vdW-DF-C09 predicts that tetragonal WTa$_{2}$Si$_{2}$ in P4/mbm has a conventional cell volume (10 atoms) of 151.9 Å³.